DFT results

ordered Cu₂Zn₀.₅Hg₀.₅SnSe₃Te (#8), ε_[010] = +1.5%, uniaxial / HSE03 / calculated bandgap 0.2 eV
Cs2Cu2Te3 (P-1) / HSE06 / calculated bandgap 1.0 eV